Calculated properties

compound  space group  method  minimum vertical separation between the two lowest conduction bands near the CBM (HSE06, up to 5 eV) [eV]
delafossite AgInO2  -  HSE  4.22
CdTi(BO3)2  R-3, rhombohedral  HSE  0.10